First-principles data

PET-OMat-S (machine-learned potential) run on monoclinic Co1 Fe2 Mn3 in P2/m, No. 10 (remark: not the ground state) finished: unit-cell volume = 65.46 Å³, number of formula units Z = 1
r²SCAN run on monoclinic S6 Sc5 Y1 in C2/m, No. 12 finished: cell volume V (Z = 2) = 438.2 Å³
TM run on cubic Au1 Ba1 Ca1 P1 in F4̄3m, No. 216 finished: unit cell volume (Z = 4) = 417.3 Å³
PET-OMat-S (machine-learned potential) run on monoclinic Li2 Sn3 Ti6 Zn1 in C2/m, No. 12 finished: unit cell volume = 417.9 Å³, number of atoms in the cell = 24
r²SCAN run on rhombohedral Cu5 Sn1 in R32, No. 155 finished: volume of the conventional unit cell (hexagonal axes) = 237.2 Å³, number of formula units Z = 3
PBE run on monoclinic Mg1 O4 Zn3 in Pm, No. 6 finished: unit cell volume = 98.74 Å³, number of formula units Z = 1, volume per atom = 12.34 Å³
r²SCAN run on tetragonal H1 Na2 Rb1 Te1 in P4/mmm, No. 123 finished: volume of the conventional unit cell = 134.8 Å³, number of atoms in the cell = 5
r²SCAN run on monoclinic O8 Sr2 V3 in C2/m, No. 12 finished: unit cell volume (Z = 2) = 339.9 Å³
r²SCAN run on orthorhombic As1 B1 In2 P2 in Imm2, No. 44 finished: volume of the conventional unit cell = 253.0 Å³, number of atoms in the cell = 12
PBEsol run on orthorhombic Mg1 Rh1 Zn1 in Imma, No. 74 finished: unit-cell volume = 185.3 Å³, number of atoms in the cell = 12
r²SCAN run on orthorhombic silver tellurate (Ag₂TeO₄) in Pbcn, No. 60 finished: volume of the unit cell (Z = 4) = 389.2 Å³, volume per atom = 13.90 Å³
r²SCAN run on tetragonal C1 Sc2 Si2 Y2 in I4/mmm, No. 139 finished: unit cell volume = 287.8 Å³, number of formula units Z = 2, volume per atom = 20.56 Å³
r²SCAN run on monoclinic calcium pyrotantalate (Ca₂Ta₂O₇) in C2/m, No. 12 finished: volume of the conventional unit cell (Z = 2) = 352.4 Å³, volume per atom = 16.02 Å³
PBEsol run on tetragonal Cu1 Na2 S4 Sb1 in I4̄2m, No. 121 finished: cell volume (16 atoms) = 383.3 Å³
PET-OMAD-S (machine-learned potential) run on orthorhombic Ge2 Ni3 Zn3 in Pmm2, No. 25 finished: cell volume V = 100.2 Å³, number of atoms in the cell = 8, volume per atom = 12.52 Å³
rev-vdW-DF2 run on tetragonal aluminum thiophosphate (AlPS₄) in P4̄2c, No. 112 finished: conventional cell volume = 314.3 Å³, number of atoms in the cell = 12, volume per atom = 26.19 Å³
r²SCAN run on tetragonal Ag1 Ba1 F4 in I4/mcm, No. 140 finished: conventional cell volume = 423.8 Å³, number of atoms in the cell = 24
MACE-MPA-0 (machine-learned potential) run on Lu3Se2S2 in P-1 finished: unit-cell volume (7 atoms) = 169.0 Å³
LDA run on tetragonal O6 Pb1 Sr2 Zr1 in P4/mmm, No. 123 finished: unit cell volume (10 atoms) = 142.1 Å³
r²SCAN run on cubic C1 Co2 Cr3 P1 in Fd3̄m, No. 227 finished: unit cell volume = 1175 Å³, number of formula units Z = 16
PBEsol run on SnGe7 in P-43m finished: volume of the unit cell = 194.1 Å³, number of atoms in the cell = 8
vdW-DF-cx run on monoclinic As2 I2 In1 V1 in Cm, No. 8 finished: volume of the unit cell (Z = 2) = 340.5 Å³
r²SCAN run on trigonal As3 Ga6 N1 P2 in P3m1, No. 156 finished: volume of the conventional unit cell = 239.6 Å³, number of atoms in the cell = 12
HSE06 run on orthorhombic O4 Si1 Sn1 in Pnc2, No. 30 finished: conventional cell volume = 116.7 Å³, number of formula units Z = 2, volume per atom = 9.721 Å³
PBEsol run on cubic H4 Li1 Na3 in Pm3̄m, No. 221 finished: unit cell volume = 99.16 Å³, number of formula units Z = 1
r²SCAN run on Y2Pt3Si in Pc finished: unit-cell volume (12 atoms) = 230.9 Å³, volume per atom = 19.24 Å³
PBE run on ZrTaSiGe in Pmmm finished: volume of the unit cell = 140.5 Å³, number of atoms in the cell = 8
PBEsol+D3(BJ) run on fluorite-type Al₂Cu finished: unit cell volume (Z = 4) = 182.6 Å³
r²SCAN run on tetragonal Al8 Cr4 Tm1 in I4/mmm, No. 139 finished: volume of the unit cell = 417.3 Å³, number of atoms in the cell = 26
PBE run on Hg2STe in P4/mmm finished: cell volume (4 atoms) = 102.5 Å³
r2SCAN+D3(BJ)-ATM run on tetragonal Al1 In1 Sc1 Y1 in P4mm, No. 99 finished: cell volume V (4 atoms) = 89.94 Å³, volume per atom = 22.48 Å³
MACE-MPA-0 (machine-learned potential) run on Hf₂AlN MAX phase finished: unit cell volume = 125.2 Å³, number of formula units Z = 2, volume per atom = 15.65 Å³